{"compound": "HgGa2SiSb4", "space_group": "I-42m, tetragonal", "method": "DFT (r2SCAN)", "volume [Å³/atom]": 29.6}
{"compound": "YScCu2", "space_group": "Fm-3m, cubic", "method": "DFT (PBEsol)", "formation energy [eV/atom]": -0.23}